At the DFT-r2SCAN level, Y3Cu4Al2 (Amm2) shows a magnetization M of 0.00 μ_B/atom.
According to DFT-r2SCAN, tetragonal Mg$_2$TlNaF$_6$ (P4/mmm) has a mean net atomic charge of Na from Bader analysis of 0.93 e, a mean net atomic charge of Tl from Bader analysis of 0.86 e, a mean net atomic charge of Mg from Bader analysis of 1.79 e and a mean net atomic charge of F from Bader analysis of -0.90 e.
At the r²SCAN with spin–orbit coupling level, cubic GaNiCoMg (F$\bar{4}$3m) shows an orbital magnetic moment of cobalt with spins along c of 0.047 μB and an orbital contribution to the Co magnetic moment with spins oriented along the a axis of 0.051 μB.
According to DFT-r2SCAN, monoclinic AuPd$_8$Fe$_2$ (C2/m) has a mean atoms-in-molecules (AIM) basin volume for Fe of 10.5 Å3, a mean atoms-in-molecules (AIM) basin volume for Pd of 15.5 Å3 and a mean atoms-in-molecules (AIM) basin volume for Au of 17.6 Å3.
At the r²SCAN+rVV10 level, monoclinic Cd$_2$Ge$_2$As$_3$P (C2) (temperature: 600 K) shows a median heat-carrier MFP of 93 nm, a κ-weighted median phonon speed of 2.3 km s⁻¹ and a median relaxation time of heat-carrying phonons of 36 ps.
At the r²SCAN with HSE06 band edges level, Mg at the Tm position in pyrochlore Ti$_2$Tm$_2$O$_7$ (at the defect's most favorable μ limit) shows an energy of defect formation with the Fermi level at the gap centre of 0.34 eV.
According to PBEsol+D3, trigonal KCsTeF$_6$ (P312) (applied [0001]–[11$\bar{2}$0] shear of +1.2%) has a calculated direct band gap of 4.144 eV.
According to DFT-r2SCAN, trigonal AlMgLiF$_6$ (P321) (temperature: 600 K) has a cubic anharmonicity of the forces at classical thermal amplitudes as a percentage of the harmonic term of 23, a four-phonon share of heat-carrying phonon scattering in per cent of 11 and a percent of lattice heat conduction due to interband phonon tunneling of 36.
According to HSE06 with spin–orbit coupling, GeSn (Sn fraction 0.03125)/SiGe (Ge fraction 0.71875) on a (001) Si$_{0.25}$Ge$_{0.75}$ substrate has an E$_c$(second layer) - E$_c$(first layer) of -0.022 eV, an E$_v$(first layer) - E$_v$(second layer) of 0.348 eV, a calculated bandgap of the first layer of 0.591 eV and a calculated bandgap of the second layer of 0.917 eV.
According to PBE0, Hf at the Zr position paired with a vacancy on the Zr sublattice in monoclinic ZrO$_2$ (remark: the host may rearrange around Hf_Zr–v_Zr(0); Hf_Zr–v_Zr can rearrange into a lower defect; the host may rearrange around v_Zr(0); v_Zr can rearrange into a lower defect) has an E$_{bind}$ for (Hf$_\text{Zr}$-V$_\text{Zr}$)$^{0}$ formed from Hf$_\text{Zr}^{0}$ + V$_\text{Zr}^{0}$ (positive if bound) of 0.01 eV.
According to DFT-r2SCAN, monoclinic In$_9$Co$_2$ (P2$_1$/c) has an electron occupation of the 3d subshell per cobalt atom of 8.1, an occupied Co 3d band center relative to the Fermi level of -1.46 eV, an electron occupation of the 5s subshell per indium atom of 1.1, an occupied In 5s band center relative to the Fermi level of -5.39 eV, an electron occupation of the 5p subshell per indium atom of 1.9 and an occupied In 5p band center relative to the Fermi level of -3.80 eV.
According to r²SCAN with spin–orbit coupling, electrons in Bi2Ti4O11 (C2/m) has a S (600 K, doping 1e+18 cm⁻³) of -706 μV/K, a S (600 K, doping 1e+19 cm⁻³) of -508 μV/K, a S (600 K, doping 1e+20 cm⁻³) of -312 μV/K and a S (600 K, doping 1e+21 cm⁻³) of -130 μV/K.